Simulation summary

At the HSE03+SOC level, ZrTiZn2Cu2In2 in P-4m2 shows a cell volume V of 133.3 Å³ and a number of formula units Z of 1. According to r2SCAN+rVV10, monoclinic SrCa$_2$YTe$_4$ in P2/m has a volume of the conventional unit cell (Z = 1) of 256.1 Å³. According to r2SCAN+D4, wolframite-type ScTaO4 in P2/c has a unit cell volume (12 atoms) of 138.8 Å³ and a volume per atom of 11.57 Å³. At the r2SCAN level, CuAgGaBO4 in I-4 shows a cell volume V of 166.4 Å³ and a number of formula units Z of 2.